First-principles data

Ca3LaPt4 in #123 | r2SCAN | d_NN(Ca–Pt): 3.04 Å | d_NN(La–Pt): 3.05 Å
LaRu in P63/mmc | WC | Fermi velocity averaged over the Fermi surface: 5.731 10⁵ m/s
LaCuTeS in #14 | HSE06 | calculated smallest direct band-gap energy E_g,dir: 1.06 eV | calculated energy gap including spin-orbit interaction: 0.87 eV | calculated minimum direct band gap with spin-orbit coupling: 0.87 eV
Ba2PaAmO6 in #166 | r2SCAN | modulus of the Am atomic spin moment with SO coupling: 5.12 Bohr magnetons
HfNb2C2 in R-3m | rVV10 | electronic density of states near the Fermi level (within about 0.2 eV): 0.283 states/eV per atom
NiRh2B2 in #15 | r2SCAN | modulus of rigidity: 59.0 GPa | Young's modulus of elasticity: 163 GPa | Poisson's ratio: 0.38 | theoretical density: 9.52 g/cm³ | B: 190 GPa | universal elastic anisotropy index: 6.8
delafossite-type copper tantalum nitride | r2SCAN | compression modulus: 220 GPa
BaNi3FeO8 in #12 | r²SCAN+U | elastic stiffness C46: -5.0 GPa
LiCa4B3N6 in #229, calculated at 300 K | r2SCAN | phonon thermal conductivity: 4.4 W/(m·K) | monoisotopic lattice thermal conductivity: 4.8 W/(m·K) | lattice thermal conductivity of a polycrystal with 100 nm grains: 3.8 W/(m·K) | lattice heat diffusivity: 1.9 mm²/s | constant-volume heat capacity: 2.34 MJ/(m³ K) | anharmonic linewidth/frequency (heat-capacity-weighted, %): 2.4
V2IrC in #160, under uniaxial strain of +1% in the [11-20] direction | r2SCAN | lowest zone-centre optic mode frequency (negative when imaginary): 115.4 cm^-1
RbPb2NpCl8 in #10 | r²SCAN+U | Np magnetic moment: 3.70 Bohr magnetons
RbHSO4 (rubidium hydrogen sulfate) in #7, point defect Sr_Rb, 2a site at (0.25, 0.42, 0.33) | r²SCAN with HSE06 band edges (remark: further charges may be stable) | N_unpaired (q = +1): 0.00 | N_unpaired (q = 0): 1
Cu2CdSnSe2S2 in #5, point defect Mg_Cu, under the most favorable growth conditions for the defect | r²SCAN with HSE06 band edges | E_form at the VBM (q = +1): -0.04 eV | E_form at the VBM (q = 0): 0.81 eV
La4PTe3 in I4/mmm | r²SCAN+rVV10 | electric field gradient V_zz at P: -3.08 ×10²¹ V/m² | EFG asymmetry (P): 0.00
InNbO3 in C2/m, (001) surface | the study of adsorption in HSE06 (starting from r²SCAN's structures) | DFT-HSE06 adsorption energy of atomic hydrogen: 0.56 eV
YAgTe2O8 in I-4, at 600 K | r2SCAN | ω at 50% κ_ph accumulation: 50 cm^-1 | ω at 90% κ_ph accumulation: 233 cm^-1